r²SCAN gives La2Pd3SnGe4 (P-4m2) a spectral position of the reflectivity minimum of 710 nm and a R_min at the reflectivity dip of 52 %. r2SCAN + spin-orbit coupling predicts that electrons in Ca7NbSi2N9 (P21/m) has a S (900 K, doping 1e+18 cm⁻³) of -623 μV/K, a S (900 K, doping 1e+19 cm⁻³) of -425 μV/K, a S (900 K, doping 1e+20 cm⁻³) of -232 μV/K and a S (900 K, doping 1e+21 cm⁻³) of -65 μV/K. r²SCAN predicts that the (110) surface of ZrTi3O8 (C2/c) (on: cation) has an E_ad of H2O on a metal(loid) cation of -0.92 eV, an E_ad of NH3 on a metal(loid) cation of -1.19 eV and an E_ads(H2O) − E_ads(NH3) on a metal or metalloid ion of 0.27 eV. MS-B86bl predicts that rhombohedral double perovskite NiMnLa2O6 has a computed band gap E_g of 1.46 eV. In experiments on NiMnLa2O6 (phase not stated), the band gap is 1.08 eV (direct). r2SCAN+U+rVV10 gives Cu5CdBr12 (C2/m) a convex hull distance ΔE_hull of 18 meV atom⁻¹ and a density of 5.02 g/cm3. HSE06 predicts that Li2CsI3 (P-4m2, tetragonal) has a computed band gap E_g of 5.15 eV. r²SCAN predicts that GaFeMnO4 (Imma, orthorhombic) has an E_form of -1.92 eV/atom. PBEsol gives the (110) facet of Al3Ni2Mn (P4/mmm, tetragonal) (d_slab = 5.9 Å) a work function φ of 4.78 eV. r²SCAN predicts that CaMgCuGe2 (I-4m2) has a plasma energy ħω_p of 4.50 eV, a root-mean-square Fermi velocity of 8.56 ×10⁵ m/s, a ρλ of 21.3 ×10⁻¹⁶ Ω m², a lowest free-carrier plasma energy of 3.92 eV, a maximum plasma frequency of 4.76 eV and an electrical resistivity times electron mean free path (ρ·λ) for transport along the best axis of 19.6 ×10⁻¹⁶ Ω m². r2SCAN+rVV10 gives C10H16Br2N2Ni (P-1, triclinic) an electron occupation of the 2p subshell per carbon atom of 2.9, a DOS-weighted average of E − E_VBM over occupied C 2p states of -5.37 eV, an electron occupation of the 4p subshell per bromine atom of 5.6 and a DOS-weighted average of E − E_VBM over occupied Br 4p states of -1.67 eV. HSE06 + spin-orbit coupling predicts that the junction between AlAs0.25P0.3125Sb0.4375 and InP, (001) orientation, at the in-plane lattice constant of InP has an E_v(first layer) - E_v(second layer) of 0.364 eV, a computed E_g(first layer) of 1.409 eV and a computed E_g(second layer) of 1.384 eV. r²SCAN gives IrHf6Sb2 (P-62m, hexagonal) an average Bader volume of Hf of 17.2 Å3, an average Bader volume of Ir of 27.4 Å3 and an average Bader volume of Sb of 29.6 Å3. HSE06 gives MoMg3O6 (R3, rhombohedral) an E_form of -2.45 eV/atom. r2SCAN+U gives Cu2RhO6Se (C2/c, monoclinic) an electron occupation of the 2p subshell per oxygen atom of 4.8 and an O 2p-band center vs. E_F (occupied states) of -4.57 eV. HSE06 gives BaAgSb (P-6m2) a computed band gap E_g of 0.36 eV. r2SCAN+rVV10 and r2SCAN predicts that CaLa2Se4 (I-42d) (remark: signs depend on the cell's orientation) has a piezoelectric coefficient d14 of -10.4 pC/N and a piezoelectric coefficient d36 of -12.0 pC/N. r²SCAN predicts that ordered Ba0.5Ca0.5Zn (P4/mmm, tetragonal) has an absorption cross section per unit volume of a small sphere in water from 400 to 700 nm of 35 μm²/μm³ and an absorption cross section per unit volume of a small sphere in water from 700 to 1350 nm of 6.9 μm²/μm³. GW (G0W0 from r2SCAN) predicts that PZT 80/20 (Cm, monoclinic) has a computed band gap E_g of 4.60 eV. r²SCAN gives Hf3AlO (Cmcm) a magnetic moment per atom of 0.00 μB per atom. r2SCAN and r2SCAN+rVV10 predicts that AgYTeSe (P21, monoclinic) has an ε_s of 17.5. r2SCAN+rVV10 with HSE06 band edges gives F-43m CdSe(100) covered by P-6m2 WC(10-10) (remark: this method failed a lab check: a barrier's change between two metals on one substrate) a barrier height Φ_Bn of 0.191 eV and a barrier height Φ_Bp of 1.20 eV. PBEsol gives TlAg2PO4 (I-42m, tetragonal) (remark: without LO-TO splitting) a highest-frequency Γ mode without LO–TO splitting of 938 cm^-1. r2SCAN+rVV10 gives C3H4N4O (P21/c, monoclinic) a distance between the nearest hydrogen and nitrogen atoms of 1.02 Å, a distance between the nearest carbon and hydrogen atoms of 1.08 Å, a distance between the nearest carbon and oxygen atoms of 1.25 Å and a distance between the nearest carbon and nitrogen atoms of 1.32 Å. r²SCAN predicts that ordered Ga0.2Al0.8N (I-4, tetragonal) has a lowest q = 0 optical phonon frequency ν_opt (minus sign if imaginary) of 255.9 cm^-1, a directionally averaged lattice thermal conductivity κ_L at room temperature of 103.7 W m-1 K-1, a κ_lat ⊥ c at room temperature of 107.6 W m-1 K-1 and a lattice thermal conductivity (κ_xx + κ_yy + κ_zz)/3 at room temperature with one isotope per element of 107.3 W m-1 K-1.